compound  space group  theory  result
Rb3Sr2PaO6  C2/m  HSE06  theoretical direct band gap 5.08 eV; theoretical E_gap with SO coupling 4.72 eV; theoretical minimum direct band gap with spin-orbit coupling 4.86 eV
CaHg3As6O18Br2  P1  r2SCAN  bulk modulus B0 42 GPa
film of ScPd3(100) on MgB7(010)  -  r2SCAN+rVV10  minimum interfacial distance 2.14 Å; interface dipole 1.07 eV
NbCo2Cu  P4/mmm, #123  r2SCAN  formation energy 0.0 eV/atom
Sr8Fe3N8  C2/m, #12  r2SCAN  net magnetization 0.0 μB per atom
CaAg2Te2  P-3m1, #164  r2SCAN with spin–orbit coupling  Seebeck coefficient at zero doping and T = 900 K -390 μV K⁻¹
PtSn4  P4/nbm, #125  r2SCAN  G 22.6 GPa; Young modulus 61.1 GPa; Poisson's ratio ν 0.35; calculated density 9.27 g cm⁻³; bulk modulus of elasticity 68.4 GPa; elastic anisotropy (universal index) 0.78
Cs2Mn(CO3)2  R-3m  r2SCAN+U  energy separation to the next valence band of the same spin 0.06 eV